Simulation summary

* Pd7GaP2 (I4/mmm): r2SCAN orbital-resolved DOS at E_F for Pd 4d (eV⁻¹ per Pd atom) 0.28, orbital-resolved DOS at E_F for Ga 4s (eV⁻¹ per Ga atom) 0.098, orbital-resolved DOS at E_F for Ga 4p (eV⁻¹ per Ga atom) 0.17, orbital-resolved DOS at E_F for P 3p (eV⁻¹ per P atom) 0.49
* Hf3IrCu2Al3 (P-62m), at a pressure of 12 GPa: PET-OMat-S (machine-learned potential) volume per atom 15 Å³ per atom